First-principles data

BaCu3O4 [Cmmm, #65], (110) slab, sites: 1 by the study of adsorption in the RPA (on RPBE's orbitals and r2SCAN's structures) -> adsorption energy of OH in the RPA -0.35 eV